Computed values

Formula & Symmetry & Case & Theory & Remark & Result \\
\hline
geikielite (TiMgO$_{3}$) & R-3 & free carriers (electrons) & HSE06 + SOC & - & S (600 K, doping 1e+18 cm⁻³) -870 μV/K; S (600 K, doping 1e+19 cm⁻³) -671 μV/K; S (600 K, doping 1e+20 cm⁻³) -473 μV/K; S (600 K, doping 1e+21 cm⁻³) -274 μV/K \\
clinoenstatite-type MgGeO$_{3}$ & - & p-type conduction & r2SCAN + SOC & - & S (600 K, doping 1e+18 cm⁻³) 753 μV/K; S (600 K, doping 1e+19 cm⁻³) 555 μV/K; S (600 K, doping 1e+20 cm⁻³) 358 μV/K; S (600 K, doping 1e+21 cm⁻³) 173 μV/K \\
orthorhombic Zn$_{3}$Cs$_{2}$S$_{4}$ & Ibam & p-type conduction & r2SCAN + SOC & - & S (600 K, doping 1e+18 cm⁻³) 730 μV/K; S (600 K, doping 1e+19 cm⁻³) 532 μV/K; S (600 K, doping 1e+20 cm⁻³) 338 μV/K; S (600 K, doping 1e+21 cm⁻³) 161 μV/K \\
tetragonal MgBaPF & P4/nmm & free carriers (electrons) & r2SCAN + SOC & - & S (600 K, doping 1e+18 cm⁻³) -511 μV/K; S (600 K, doping 1e+19 cm⁻³) -316 μV/K; S (600 K, doping 1e+20 cm⁻³) -142 μV/K; S (600 K, doping 1e+21 cm⁻³) -46 μV/K \\
YAuPb & F-43m & electrons & HSE06 + SOC & - & S (600 K, doping 1e+18 cm⁻³) -40 μV/K; S (600 K, doping 1e+19 cm⁻³) -45 μV/K; S (600 K, doping 1e+20 cm⁻³) -82 μV/K; S (600 K, doping 1e+21 cm⁻³) -69 μV/K \\
delafossite CuGaO2 & R-3m & electrons & r2SCAN + SOC & - & S (600 K, doping 1e+18 cm⁻³) -495 μV/K; S (600 K, doping 1e+19 cm⁻³) -299 μV/K; S (600 K, doping 1e+20 cm⁻³) -125 μV/K \\
monoclinic Au$_{3}$P$_{11}$ & Cm & free carriers (electrons) & r2SCAN + SOC & The undoped crystal's own electrons and holes change the coefficient by 10 μV/K or more up to 10¹⁸ per cm³ at 600 K and up to 10¹⁹ at 900 K, and the second set's often at heavier doping and lower temperature too. Those values hang on the gap, and on giving electrons and holes the same relaxation time. r2SCAN usually makes a gap too narrow. HSE06 gives these bands a gap of 1.06 eV & S (600 K, doping 1e+18 cm⁻³) -622 μV/K; S (600 K, doping 1e+19 cm⁻³) -441 μV/K; S (600 K, doping 1e+20 cm⁻³) -250 μV/K; S (600 K, doping 1e+21 cm⁻³) -84 μV/K \\
cubic SnCsBr$_{3}$ & Pm-3m & p-type conduction & r2SCAN + SOC & The undoped crystal's own electrons and holes change the coefficient by 10 μV/K or more up to 10¹⁸ per cm³ at 600 K and up to 10¹⁸ at 900 K, and the second set's often at heavier doping and lower temperature too. Those values hang on the gap, and on giving electrons and holes the same relaxation time. r2SCAN usually makes a gap too narrow. HSE06 gives these bands a gap of 0.34 eV & S (600 K, doping 1e+18 cm⁻³) 172 μV/K; S (600 K, doping 1e+19 cm⁻³) 88 μV/K \\
trigonal Ag$_{2}$CaS$_{2}$ & P-3m1 & free carriers (electrons) & HSE06 + SOC & - & S (600 K, doping 1e+18 cm⁻³) -391 μV/K; S (600 K, doping 1e+19 cm⁻³) -202 μV/K; S (600 K, doping 1e+20 cm⁻³) -67 μV/K \\
hexagonal GaCdSm & P-62m & p-type conduction & r2SCAN + SOC & The undoped crystal's own electrons and holes change the coefficient by 10 μV/K or more up to 10²⁰ per cm³ at 300 K, up to 10²¹ at 600 K and up to 10²¹ at 900 K, and the second set's often at heavier doping and lower temperature too. Those values, of which some even have their sign reversed, hang on the overlap, and on giving electrons and holes the same relaxation time. r2SCAN can close a real gap. In the DFT code and without spin-orbit coupling, HSE06 gives these bands no gap & S (600 K, doping 1e+18 cm⁻³) -26 μV/K; S (600 K, doping 1e+19 cm⁻³) -26 μV/K; S (600 K, doping 1e+20 cm⁻³) -24 μV/K; S (600 K, doping 1e+21 cm⁻³) 40 μV/K \\
KLaGeS4 & P21 & holes & r2SCAN + SOC & - & S (600 K, doping 1e+18 cm⁻³) 642 μV/K; S (600 K, doping 1e+19 cm⁻³) 444 μV/K; S (600 K, doping 1e+20 cm⁻³) 246 μV/K; S (600 K, doping 1e+21 cm⁻³) 60 μV/K \\
α-Ti$_{4}$Bi$_{2}$O$_{11}$ & - & p-type conduction & r2SCAN + SOC & - & S (600 K, doping 1e+18 cm⁻³) 706 μV/K; S (600 K, doping 1e+19 cm⁻³) 508 μV/K; S (600 K, doping 1e+20 cm⁻³) 310 μV/K; S (600 K, doping 1e+21 cm⁻³) 119 μV/K \\
monoclinic PtBa$_{8}$Si$_{2}$O$_{14}$ & C2/m & p-type conduction & HSE06 + SOC & The holes are so heavy that they may hop rather than move in bands, which the calculation assumes & S (600 K, doping 1e+18 cm⁻³) 731 μV/K; S (600 K, doping 1e+19 cm⁻³) 532 μV/K; S (600 K, doping 1e+20 cm⁻³) 333 μV/K; S (600 K, doping 1e+21 cm⁻³) 117 μV/K \\
monoclinic InAgF$_{4}$ & P2$_{1}$/c & p-type conduction & HSE06 + SOC & - & S (600 K, doping 1e+18 cm⁻³) 771 μV/K; S (600 K, doping 1e+19 cm⁻³) 572 μV/K; S (600 K, doping 1e+20 cm⁻³) 374 μV/K; S (600 K, doping 1e+21 cm⁻³) 178 μV/K \\
monoclinic BiTeSe & C2/m & free carriers (electrons) & r2SCAN + SOC & The undoped crystal's own electrons and holes change the coefficient by 10 μV/K or more up to 10¹⁹ per cm³ at 300 K, up to 10²⁰ at 600 K and up to 10²⁰ at 900 K, and the second set's often at heavier doping and lower temperature too. Those values, of which some even have their sign reversed, hang on the gap, and on giving electrons and holes the same relaxation time. r2SCAN usually makes a gap too narrow. HSE06 gives these bands a gap of 0.04 eV & S (600 K, doping 1e+18 cm⁻³) 23 μV/K; S (600 K, doping 1e+19 cm⁻³) -32 μV/K; S (600 K, doping 1e+20 cm⁻³) -177 μV/K; S (600 K, doping 1e+21 cm⁻³) -42 μV/K \\
trigonal Sn$_{3}$As$_{2}$S$_{6}$ & P-3 & free carriers (electrons) & HSE06 + SOC & - & S (600 K, doping 1e+18 cm⁻³) -714 μV/K; S (600 K, doping 1e+19 cm⁻³) -522 μV/K; S (600 K, doping 1e+20 cm⁻³) -326 μV/K; S (600 K, doping 1e+21 cm⁻³) -143 μV/K \\